formula; symmetry; system; functional; result
Ti; Cmcm, no. 63; (010) surface, top layer Ti, then Ti and Ti; r2SCAN; outward relaxation of surface Ti atoms relative to the slab center -0.12 Å
Pd₃Bi; Pmma, no. 51; (010) surface, top layer half a plane of PdBi, then 2 Pd; r2SCAN; "outward relaxation of surface Pd atoms relative to the slab center -0.30 Å; outward relaxation of surface Bi atoms relative to the slab center -0.17 Å"
LaAu; Cmcm, no. 63; (110) surface, top layer Au, then La; r2SCAN; outward relaxation of surface Au atoms relative to the slab center -0.28 Å
Ba₂La₂Se₅; Cmce, no. 64; (201) surface, top layer La, then BaSe₂; r2SCAN+rVV10; outward relaxation of surface La atoms relative to the slab center -0.46 Å
CaMg₂Pt; Pnma, no. 62; (100) surface, top layer 2 Mg, then Pt; r2SCAN; outward relaxation of surface Mg atoms relative to the slab center -0.02 Å
EuHg; Pm-3m; (110) surface, ending in EuHg over EuHg; r2SCAN; "outward relaxation of surface Eu atoms relative to the slab center 0.00 Å; outward relaxation of surface Hg atoms relative to the slab center -0.14 Å"
alpha-TeO2; P41212; (101) surface, ending in Te over O; r2SCAN; outward relaxation of surface Te atoms relative to the slab center -0.17 Å
BaPdSn; P2₁/c, no. 14; (100) surface, top layer Ba, then Sn; r2SCAN; outward relaxation of surface Ba atoms relative to the slab center 0.01 Å
rhombohedral Sb₂Se₃; -; (011̄11) surface, top layer Se (out of SbSe), then Sb (out of SbSe) and Se; r2SCAN+rVV10; outward relaxation of surface Se atoms relative to the slab center -0.08 Å
TiP-type ZrAs; -; (0001) surface, top layer half a plane of As, then Zr; r2SCAN; outward relaxation of surface As atoms relative to the slab center -0.06 Å
YbSb₂S₄; Pnma, no. 62; (100) surface, top layer S, then YbS and Sb; r2SCAN; outward relaxation of surface S atoms relative to the slab center 0.01 Å
CaAg4; I4/m; (121) surface, ending in CaAg4 over CaAg4; r2SCAN; outward relaxation of surface Ca atoms relative to the slab center 0.26 Å
NiPt₃Si₄; P2₁/m, no. 11; (001) surface, top layer Si, then Pt, Pt, Si, Si and Ni; r2SCAN; outward relaxation of surface Si atoms relative to the slab center -0.06 Å
LaAg₂; Imma, no. 74; (101) surface, top layer 2 Ag, then La; r2SCAN; outward relaxation of surface Ag atoms relative to the slab center -0.01 Å
Ba2Sn; Pnma; (001) surface, ending in Ba over Sn; r2SCAN; outward relaxation of surface Ba atoms relative to the slab center -0.12 Å
ZrMoGe; Pnma; (101) surface, ending in ZrGe over Zr; r2SCAN; "outward relaxation of surface Zr atoms relative to the slab center -0.20 Å; outward relaxation of surface Ge atoms relative to the slab center 0.04 Å"